* Ag2BaSiSe4 (space group I-42m, no. 121): r2SCAN meta-GGA average volume per atom 26.3 Å³/atom
* WNbGe2Si2 (space group C2/m, no. 12): DFT (PBEsol) formation energy from the elements -0.36 eV per atom
* Tl3VCl6 (space group P21/c): HSE06 hybrid DFT computed E_gap 2.57 eV
* CaNbO3 (space group Pnma): r2SCAN meta-GGA C11 283 GPa, C12 110 GPa, C13 157 GPa, C22 334 GPa, C23 99.0 GPa, C33 268 GPa
* cobalt oxide CoO2 (space group C2/m, no. 12): r²SCAN+U+rVV10 bulk-to-shear modulus ratio 1.85, v_l 5.23 km/s, transverse sound velocity 2.93 km/s, v_m 3.27 km/s, Θ_D 452 K, minimal lattice thermal conductivity (k_min) 1.3 W m-1 K-1
* Fe5Co intermetallic (space group Cmmm, no. 65), (1 1 0) surface plane: r2SCAN meta-GGA γ_surf 2.67 J m-2
* magnesium telluride MgTe (space group I4/m, no. 87): r²SCAN+rVV10 shifted to the HSE06 gap RI (long-wavelength limit) 2.13, ε_∞ 4.55, refractive index at 589 nm 2.26, birefringence in the long-wavelength limit 0.000, birefringence Δn at 589 nm 0.001, V_d 12
* monoclinic In2Ge2O7 (110) on top of TiO2 (100) (P4_2/mnm): r²SCAN+rVV10 work of interfacial separation 0.963 J m-2, minimum interfacial distance 1.92 Å, interface dipole potential step ΔV -0.220 eV
* Co2CuAl3 (space group P-3m1), double counting: fixed, bands: r2scan, kelvin: 600: r²SCAN+DMFT at 600 K with a fixed double counting percentage of magnetic-ion-derived states at the poorer edge of the DMFT gap E_g, reported as 0 if E_g is zero or set by a wide band 0.00 %
* La3Pt7Ga4 (space group C2/m): r2SCAN meta-GGA unscreened intraband plasma energy 3.50 eV, smallest eigenvalue of the unscreened plasma frequency tensor 2.65 eV, lowest plasmon energy 13.26 eV, fraction of incident sunlight absorbed by an opaque specimen 43 %, luminous transmittance T_lum for a 10 nm thin film 25 %, hyperbolic bandwidth 0.00 eV
* Ir7In (space group Fm-3m): vdW-DF-cx average volume per atom 14.8 Å³/atom
* rhombohedral KSmS2 (10-14) on top of orthorhombic In4Te3 (010): r²SCAN+rVV10 work of interfacial separation 0.28 J m-2, minimum interfacial distance 2.84 Å, interface dipole potential step ΔV -1.06 eV